Calculated properties

- tetragonal BaRu2Sn2B (space group P4/mmm, No. 123): r²SCAN E above hull 86 meV atom⁻¹, E_coh 4.94 eV atom⁻¹, DOS at EF 0.33 per eV per atom, band-structure Sommerfeld coefficient γ_band 4.68 mJ/(mol K²), calculated density 7.93 g/cm^3, heat of formation with spin-orbit effects included -0.381 eV atom⁻¹
- hexagonal Mg3Rh2PtIn3 (space group P-62m, No. 189): r²SCAN E above hull 64 meV atom⁻¹, E_coh 3.73 eV atom⁻¹, DOS at EF 0.40 per eV per atom, band-structure Sommerfeld coefficient γ_band 8.55 mJ/(mol K²), calculated density 8.54 g/cm^3, heat of formation with spin-orbit effects included -0.512 eV atom⁻¹